Au3Sc5 (space group P6_3/mcm) | r2SCAN meta-GGA | number of electrons per f.u. not assigned to any atom: 0.05
La12Ni6Al (space group Im-3) | r2SCAN meta-GGA | number of electrons per f.u. not assigned to any atom: 0.49
ScY6La5 (space group C2/m) | r2SCAN meta-GGA | number of electrons per f.u. not assigned to any atom: 0.02
AgMg11Ca (space group C2/m) | r2SCAN meta-GGA | number of electrons per f.u. not assigned to any atom: 3.90
ZrBeHg (space group Cmcm) | r2SCAN meta-GGA | number of electrons per f.u. not assigned to any atom: 0.84
Ca5In2N4 (space group Cmce) | r2SCAN meta-GGA | number of electrons per f.u. not assigned to any atom: 0.13
SnZn2Sr5 (space group I4/mcm) | r2SCAN meta-GGA | number of electrons per f.u. not assigned to any atom: 0.06
Cs6Cl5 (space group C2/m) | r2SCAN+rVV10 | number of electrons per f.u. not assigned to any atom: 0.39
Zn7Mg4 (space group C2/m) | r2SCAN meta-GGA | number of electrons per f.u. not assigned to any atom: 0.18
Sc12Ni6Cu (space group Im-3) | r2SCAN meta-GGA | number of electrons per f.u. not assigned to any atom: 0.93
Zr8Co2Ni (space group C2/m) | r2SCAN meta-GGA | number of electrons per f.u. not assigned to any atom: 0.09
Ga2Y2Ca (space group P4/mbm) | r2SCAN meta-GGA | number of electrons per f.u. not assigned to any atom: 0.07
Zr8Ta (space group I4/mmm) | r2SCAN meta-GGA | number of electrons per f.u. not assigned to any atom: 0.03